Calculated properties

| formula | symmetry | functional | remark | result |
|---|---|---|---|---|
| orthorhombic Cs2VI3F | Immm, No. 71 | r2SCAN | - | volume of the conventional unit cell (Z = 2) 520.8 Å³ |
| monoclinic ZnGe4O9 | C2, No. 5 | MACE-MPA-0 (machine-learned potential) | - | volume of the conventional unit cell 336.1 Å³; number of atoms in the cell 28; volume per atom 12.00 Å³ |
| tetragonal Au7GaSn2Sb2 | I4/mmm, No. 139 | r2SCAN | - | volume of the conventional unit cell 544.1 Å³; number of formula units Z 2 |
| L12 NiPt3 | Pm-3m | HSE06 | doubtful | volume of the conventional unit cell (4 atoms) 57.56 Å³ |
| monoclinic ScIn2AlN4 | C2/m, No. 12 | PET-OMat-S (machine-learned potential) | - | volume of the conventional unit cell 184.5 Å³; number of formula units Z 2 |
| Ge3SnO8 | Pmmm | PET-OMAD-S (machine-learned potential) | - | volume of the conventional unit cell 121.6 Å³; number of formula units Z 1; volume per atom 10.14 Å³ |
| B1 CsCl | - | PBEsol | - | volume of the conventional unit cell (8 atoms) 328.5 Å³; volume per atom 41.07 Å³ |
| orthorhombic TiRuNiPt | Pmmm, No. 47 | MACE-MPA-0 (machine-learned potential) | - | volume of the conventional unit cell 55.43 Å³; number of formula units Z 1 |
| tetragonal NbWFe2Ga4Ge4 | I-42m, No. 121 | MACE-MPA-0 (machine-learned potential) | not the ground state | volume of the conventional unit cell 381.2 Å³; number of formula units Z 2; volume per atom 15.88 Å³ |
| Cd4BrCl7 | Pm | r²SCAN+D3(BJ) | - | volume of the conventional unit cell 304.7 Å³; number of atoms in the cell 12 |
| orthorhombic Au3Cu4 | Fmmm, No. 69 | PBEsol | doubtful: it relaxed to a cell whose proportions differ from the given one's by over 8% | volume of the conventional unit cell (28 atoms) 386.5 Å³ |
| monoclinic Ru2Ni2GeSi3 | Pm, No. 6 | PBE | - | volume of the conventional unit cell 106.4 Å³; number of formula units Z 1 |
| hexagonal GeS2 | P6_3mc, No. 186 | LDA | - | volume of the conventional unit cell (Z = 2) 111.6 Å³ |
| cubic SiSn | Fm-3m, No. 225 | GFN1-xTB (tight binding) | - | volume of the conventional unit cell 157.1 Å³; number of atoms in the cell 8 |
| monoclinic GaNbO4 | C2/m, No. 12 | PBEsol | - | volume of the conventional unit cell (24 atoms) 298.8 Å³; volume per atom 12.45 Å³ |
| B33 ZrNi | Cmcm, No. 63 | PBE0 | - | volume of the conventional unit cell 131.4 Å³; number of atoms in the cell 8 |